DFT results

compound; symmetry; method; mean atomic volume [Å^3/atom]
cubic ordered Sr₀.₇₅Ca₀.₂₅; #221; PBE; 51.7
monoclinic TcO(SO₄)·H₂O; #5; r2SCAN; 11.4